crystal; method; shortest nearest-neighbor distance across the interface [angstrom]; potential step due to the interface dipole [eV]
Pm-3m Cu3Au(100) on P2/c GdTaO4(001); r2SCAN+rVV10; 2.01; 0.57